r²SCAN+rVV10 gives orthorhombic FeTeI [I212121, #24] a density of 5.13 g/cm3 and an E_coh of 3.03 eV per atom.
GGA-PBE predicts that orthorhombic Sc5MnSi2 [Cmcm, #63] has a formation energy per atom of -0.44 eV per atom.